{"compound": "Y2ScMgC", "space_group": "P4/mmm", "method": "r2SCAN", "V_zz at the Y nucleus [×10²¹ V/m²]": -18.6, "asymmetry parameter of the electric field gradient at Y": 0.11, "V_zz at the Sc nucleus [×10²¹ V/m²]": -12.5, "asymmetry parameter of the electric field gradient at Sc": 0.00, "unsigned quadrupole coupling constant (QCC) of Sc [MHz]": 66.4, "highest zero-field quadrupole resonance frequency of the Sc nuclei [MHz]": 14.2}
{"compound": "ordered Sr1.5Ca0.5Zn", "space_group": "P4mm", "method": "r2SCAN", "V_zz at the Ca nucleus [×10²¹ V/m²]": 1.10, "asymmetry parameter of the electric field gradient at Ca": 0.00, "unsigned quadrupole coupling constant (QCC) of Ca [MHz]": 1.08, "highest zero-field quadrupole resonance frequency of the Ca nuclei [MHz]": 0.232}
{"compound": "KNpF6", "space_group": "P-31c", "method": "r2SCAN+U", "V_zz at the K nucleus [×10²¹ V/m²]": -2.16, "asymmetry parameter of the electric field gradient at K": 0.00, "unsigned quadrupole coupling constant (QCC) of K [MHz]": 3.15, "highest zero-field quadrupole resonance frequency of the K nuclei [MHz]": 1.57, "V_zz at the F nucleus [×10²¹ V/m²]": 5.33, "asymmetry parameter of the electric field gradient at F": 0.25}
{"compound": "TcP2O7", "space_group": "P2_1", "method": "r2SCAN", "V_zz at the Tc nucleus [×10²¹ V/m²]": -1.09, "asymmetry parameter of the electric field gradient at Tc": 0.65, "unsigned quadrupole coupling constant (QCC) of Tc [MHz]": 3.39, "highest zero-field quadrupole resonance frequency of the Tc nuclei [MHz]": 0.544}
{"compound": "Nb14PtSn", "space_group": "Cmmm", "method": "r2SCAN", "V_zz at the Sn nucleus [×10²¹ V/m²]": -2.25, "asymmetry parameter of the electric field gradient at Sn": 0.78}
{"compound": "MgVP2O7", "space_group": "C2", "method": "r2SCAN+U", "V_zz at the Mg nucleus [×10²¹ V/m²]": 1.07, "asymmetry parameter of the electric field gradient at Mg": 0.37, "unsigned quadrupole coupling constant (QCC) of Mg [MHz]": 5.12, "highest zero-field quadrupole resonance frequency of the Mg nuclei [MHz]": 1.50, "V_zz at the V nucleus [×10²¹ V/m²]": 3.27, "asymmetry parameter of the electric field gradient at V": 0.15}
{"compound": "Ag2ZrTi2S6", "space_group": "P-31m", "method": "r2SCAN", "V_zz at the Ag nucleus [×10²¹ V/m²]": -2.15, "asymmetry parameter of the electric field gradient at Ag": 0.00, "V_zz at the Zr nucleus [×10²¹ V/m²]": -1.71, "asymmetry parameter of the electric field gradient at Zr": 0.00, "unsigned quadrupole coupling constant (QCC) of Zr [MHz]": 7.26, "highest zero-field quadrupole resonance frequency of the Zr nuclei [MHz]": 2.18}
{"compound": "monoclinic CeNbO4", "method": "r2SCAN+U", "V_zz at the Nb nucleus [×10²¹ V/m²]": -10.7, "asymmetry parameter of the electric field gradient at Nb": 0.27, "unsigned quadrupole coupling constant (QCC) of Nb [MHz]": 82.9, "highest zero-field quadrupole resonance frequency of the Nb nuclei [MHz]": 13.7}
{"compound": "Pd3AgAu", "space_group": "C2/m", "method": "r2SCAN", "V_zz at the Ag nucleus [×10²¹ V/m²]": -1.18, "asymmetry parameter of the electric field gradient at Ag": 0.34}
{"compound": "Mg3Mn2Ga", "space_group": "Fd-3m", "method": "r2SCAN", "V_zz at the Mg nucleus [×10²¹ V/m²]": -1.02, "asymmetry parameter of the electric field gradient at Mg": 0.50, "unsigned quadrupole coupling constant (QCC) of Mg [MHz]": 4.90, "highest zero-field quadrupole resonance frequency of the Mg nuclei [MHz]": 1.41, "V_zz at the Mn nucleus [×10²¹ V/m²]": -3.42, "asymmetry parameter of the electric field gradient at Mn": 0.20}
{"compound": "LaYCu4", "space_group": "Immm", "method": "r2SCAN", "V_zz at the Cu nucleus [×10²¹ V/m²]": 6.27, "asymmetry parameter of the electric field gradient at Cu": 0.08, "unsigned quadrupole coupling constant (QCC) of Cu [MHz]": 33.4, "highest zero-field quadrupole resonance frequency of the Cu nuclei [MHz]": 16.7}
{"compound": "Mg3RhIn", "space_group": "C2/m", "method": "r2SCAN", "V_zz at the Rh nucleus [×10²¹ V/m²]": 2.97, "asymmetry parameter of the electric field gradient at Rh": 0.80, "V_zz at the In nucleus [×10²¹ V/m²]": -10.7, "asymmetry parameter of the electric field gradient at In": 0.45, "unsigned quadrupole coupling constant (QCC) of In [MHz]": 199, "highest zero-field quadrupole resonance frequency of the In nuclei [MHz]": 32.6}
{"compound": "CsHgRhCl6", "space_group": "P312", "method": "r2SCAN+rVV10", "V_zz at the Cl nucleus [×10²¹ V/m²]": 16.4, "asymmetry parameter of the electric field gradient at Cl": 0.86, "unsigned quadrupole coupling constant (QCC) of Cl [MHz]": 32.3, "highest zero-field quadrupole resonance frequency of the Cl nuclei [MHz]": 18.0}
{"compound": "Cs2Ni(NO3)4", "space_group": "P-1", "method": "r2SCAN+U", "V_zz at the Ni nucleus [×10²¹ V/m²]": -1.06, "asymmetry parameter of the electric field gradient at Ni": 0.94, "unsigned quadrupole coupling constant (QCC) of Ni [MHz]": 4.15, "highest zero-field quadrupole resonance frequency of the Ni nuclei [MHz]": 2.36}
{"compound": "TiAu3Al2", "space_group": "P6_3/mmc", "method": "r2SCAN", "V_zz at the Ti nucleus [×10²¹ V/m²]": -2.14, "asymmetry parameter of the electric field gradient at Ti": 0.10, "unsigned quadrupole coupling constant (QCC) of Ti [MHz]": 12.8, "highest zero-field quadrupole resonance frequency of the Ti nuclei [MHz]": 2.73, "V_zz at the Al nucleus [×10²¹ V/m²]": 2.33, "asymmetry parameter of the electric field gradient at Al": 0.04}
{"compound": "Ca2Ni2Ge3", "space_group": "Cmcm", "method": "r2SCAN", "V_zz at the Ni nucleus [×10²¹ V/m²]": -2.52, "asymmetry parameter of the electric field gradient at Ni": 0.21, "unsigned quadrupole coupling constant (QCC) of Ni [MHz]": 9.86, "highest zero-field quadrupole resonance frequency of the Ni nuclei [MHz]": 4.97}